Simulation summary

| Formula | Symmetry | Theory | Remark | Mixing enthalpy (reference states: Pt and Au, both in space group Fm-3m) [meV/atom] |
|---|---|---|---|---|
| cubic Pt<sub>3</sub>Au | Pm-3m | PBEsol | doubtful | 60.63 |